Simulation summary

Formula & Symmetry & Theory & Bulk modulus [GPa] \\
\hline
Sc2FeAl4Sn2 & I4/mmm & SevenNet-l3i5 (machine-learned potential) & 88 \\